Calculated properties

| formula | symmetry | theory | ∂P$_a$/∂T at constant strain at room temperature [MPa/K] | thermal pressure coefficient along the b axis at room temperature [MPa/K] | thermal pressure slope ∂P$_{th}$/∂T along c at room temperature [MPa/K] |
|---|---|---|---|---|---|
| palmierite-type Sr$_3$P$_2$O$_8$ | - | r2SCAN | 4.4 | 4.4 | 4.1 |
| tetragonal TiAlN$_2$ | P4/mmm, no. 123 | r2SCAN | 6.4 | 6.4 | 6.4 |